Calculated properties

DFT (r2SCAN) run on Tl2Ca3O6 (space group Pbam, No. 55) finished: G = 49.2 GPa, Young's modulus = 129 GPa, Poisson's ratio (μ) = 0.31, ρ = 6.68 g cm⁻³, bulk modulus under hydrostatic loading = 112 GPa, A^U = 0.45
r2SCAN+rVV10 run on CuGaSnSe4 (space group I-4, No. 82) finished: G = 24.2 GPa, Young's modulus = 61.1 GPa, Poisson's ratio (μ) = 0.26, ρ = 5.49 g cm⁻³, bulk modulus under hydrostatic loading = 42.6 GPa, A^U = 0.83 [experiment: CuGaSnSe4 (tetragonal): density = 5.49 g/cm³ (experimental)]
DFT (r2SCAN) run on K2Mo9S11 (space group R-3c, No. 167) finished: G = 15.2 GPa, Young's modulus = 41.5 GPa, Poisson's ratio (μ) = 0.37, ρ = 4.74 g cm⁻³, bulk modulus under hydrostatic loading = 49.8 GPa, A^U = 7.7
r2SCAN+rVV10 run on CeAgBiS4 (space group Imma, No. 74) finished: G = 15.9 GPa, Young's modulus = 43.8 GPa, Poisson's ratio (μ) = 0.38, ρ = 5.35 g cm⁻³, bulk modulus under hydrostatic loading = 59.5 GPa, A^U = 0.50
DFT (r2SCAN) run on SrGeOS (space group Pbcm, No. 57) finished: G = 24.9 GPa, Young's modulus = 63.3 GPa, Poisson's ratio (μ) = 0.27, ρ = 3.97 g cm⁻³, bulk modulus under hydrostatic loading = 44.7 GPa, A^U = 1.9
DFT (r2SCAN) run on La2RuGa2Ge4 (space group I4/mmm, No. 139) finished: G = 44.9 GPa, Young's modulus = 116 GPa, Poisson's ratio (μ) = 0.29, ρ = 7.46 g cm⁻³, bulk modulus under hydrostatic loading = 94.1 GPa, A^U = 0.09
DFT (r2SCAN) run on KPbBiTeO6 (space group P1, No. 1) finished: G = 29 GPa, Young's modulus = 74 GPa
DFT (r2SCAN) run on Ti5SnSb2 (space group I4/mcm, No. 140) finished: G = 57.0 GPa, Young's modulus = 148 GPa, Poisson's ratio (μ) = 0.30, ρ = 6.69 g cm⁻³, bulk modulus under hydrostatic loading = 122 GPa
DFT (r2SCAN) run on NbVP (space group Pnma) finished: G = 120 GPa, Young's modulus = 305 GPa, Poisson's ratio (μ) = 0.28, ρ = 6.94 g cm⁻³, bulk modulus under hydrostatic loading = 226 GPa, A^U = 0.35
DFT (r2SCAN) run on Sr2IrCuGa4 (space group Amm2) finished: G = 32.1 GPa, Young's modulus = 82.1 GPa, Poisson's ratio (μ) = 0.28, ρ = 7.00 g cm⁻³, bulk modulus under hydrostatic loading = 60.3 GPa, A^U = 0.73
DFT (r2SCAN) run on Mg3ZrRh2 (space group Amm2, No. 38) finished: G = 45.4 GPa, Young's modulus = 114 GPa, Poisson's ratio (μ) = 0.26, ρ = 5.70 g cm⁻³, bulk modulus under hydrostatic loading = 74.1 GPa, A^U = 2.0
DFT (r2SCAN) run on BaNi4Si4 (space group I4/m, No. 87) finished: G = 37.8 GPa, Young's modulus = 102 GPa, Poisson's ratio (μ) = 0.35, ρ = 5.88 g cm⁻³, bulk modulus under hydrostatic loading = 113 GPa, A^U = 2.5